DFT results

With r2SCAN+rVV10, we obtain for SrCaGe (space group Pnma) a cell volume V of 361.3 Å³ and a number of atoms in the cell of 12.

With HSEsol, we obtain for Pb11ZnSn4Te16 (space group Cm) a cell volume V of 2105 Å³, a number of formula units Z of 2 and a volume per atom of 32.89 Å³.

Calculations on YNiAl (space group P-62m) with MACE-MPA-0 (a learned potential that was trained on PBE), at its own relaxed structure and not DFT's yield a cell volume V of 165.2 Å³ and a number of atoms in the cell of 9.

With SevenNet-0 (machine-learned potential), we obtain for 3C-SiC a cell volume V of 83.94 Å³ and a number of formula units Z of 4.

With DFT-PBE, we obtain for La2Ag3Pd3Al4 (space group Amm2) a cell volume V (24 atoms) of 470.5 Å³.

With DFT-PBEsol, we obtain for Ta3Mo3CN5 (space group P2) a cell volume V of 123.9 Å³ and a number of atoms in the cell of 12.

With DFT-r2SCAN, we obtain for AgNiF3 (space group Cmcm) a cell volume V of 240.2 Å³ and a number of formula units Z of 4.

With MACE-MPA-0 (machine-learned potential), we obtain for Na2AuNbO4 (space group P-6m2) a cell volume V (8 atoms) of 125.4 Å³ and a volume per atom of 15.67 Å³.

Calculations on Pb3ZrTi2O9 (space group P4/mmm) with DFT-r2SCAN yield a cell volume V of 195.1 Å³ and a number of atoms in the cell of 15.

With DFT-PBEsol, we obtain for NiSi (space group Pmmn) a cell volume V of 44.93 Å³ and a number of atoms in the cell of 4.

Calculations on TiIn3 (space group I4/mmm) with MACE-MPA-0 (machine-learned potential) yield a cell volume V of 170.1 Å³, a number of formula units Z of 2 and a volume per atom of 21.27 Å³.

With DFT-r2SCAN, we obtain for Na3IrH6 (space group Pnma) a cell volume V (Z = 4) of 460.8 Å³.

Calculations on PbS (space group P6_3/mmc) with rev-vdW-DF2 yield a cell volume V of 214.0 Å³ and a number of atoms in the cell of 8.

Calculations on Hf2SiGe (space group Pmmm) with DFT-PBE yield a cell volume V of 73.46 Å³, a number of formula units Z of 1 and a volume per atom of 18.36 Å³.

Calculations on Pd2AuZn6 (space group P-62m) with MACE-MPA-0 (machine-learned potential) yield a cell volume V of 138.3 Å³ and a number of formula units Z of 1.

Calculations on La2NiAlO6 (space group R32) with r2SCAN+U yield a cell volume V (hexagonal axes, 60 atoms) of 669.0 Å³ and a volume per atom of 11.15 Å³.

Calculations on Cu4NiAl5 (space group P4/mmm) with DFT-PBEsol yield a cell volume V of 126.1 Å³ and a number of atoms in the cell of 10.

With DFT-PBEsol, we obtain for TlAuS2 (space group P6_3/mmc) a cell volume V (8 atoms) of 164.3 Å³.

Calculations on melilite-type Ca2MgSi2O7 with DFT-HSE06 yield a cell volume V (Z = 2) of 307.2 Å³ and a volume per atom of 12.80 Å³.

With DFT-PBEsol, we obtain for Zr2TaC2N (space group P-3m1) a cell volume V of 70.68 Å³ and a number of atoms in the cell of 6.

Calculations on RaCa7Zr12O32 (space group Cm) with DFT-r2SCAN yield a cell volume V (104 atoms) of 1524 Å³.

With DFT-r2SCAN, we obtain for Mn2CoAl3 (space group C2/m) a cell volume V (12 atoms) of 155.8 Å³ and a volume per atom of 12.98 Å³.

Calculations on Fe3Au2 (space group I4/mmm) with DFT-r2SCAN yield a cell volume V (Z = 2) of 142.8 Å³.

Calculations on LaYAuZn (space group P4mm) with DFT-r2SCAN yield a cell volume V of 98.45 Å³ and a number of formula units Z of 1.

Calculations on Mg2PbPBr3 (space group P4/mmm) with DFT (LDA) yield a cell volume V of 177.7 Å³ and a number of atoms in the cell of 7.

Calculations on WCoPt14 (space group P4/mmm) with DFT-r2SCAN yield a cell volume V of 241.4 Å³, a number of atoms in the cell of 16 and a volume per atom of 15.09 Å³.

With HSEsol, we obtain for K2AuBrCl3 (space group Amm2) a cell volume V (14 atoms) of 418.4 Å³.

Calculations on CaAuSb (space group P6_3/mmc) with DFT-PBE yield a cell volume V of 157.0 Å³, a number of formula units Z of 2 and a volume per atom of 26.17 Å³.

Calculations on ScInTeO6 (space group P312) with DFT-r2SCAN yield a cell volume V of 108.7 Å³, a number of atoms in the cell of 9 and a volume per atom of 12.08 Å³.

Calculations on InAlSb2 (space group I-42d) with PET-MAD-S 1.6+D3(BJ) (machine-learned potential) yield a cell volume V of 505.1 Å³ and a number of atoms in the cell of 16.

With DFT-PBEsol, we obtain for Cu (space group Fm-3m) a cell volume V (4 atoms) of 44.99 Å³.

With DFT-r2SCAN, we obtain for Cs3TcO4 (space group I-42m) a cell volume V of 386.5 Å³, a number of formula units Z of 2 and a volume per atom of 24.16 Å³.